Simulation summary

tetrachloroplumbane (I-42m) by vdW-DF-cx → wavenumber of the lowest-lying optical phonon at the Brillouin zone centre (negative if imaginary) 52.23 cm⁻¹